formula	symmetry	system	theory	remark	energy of the pair relative to the two isolated defects [eV]
monoclinic SbSe11Cl6	#8	well-separated dopants	rVV10	doubtful: the reference from which the result counts may be unsound	-0.535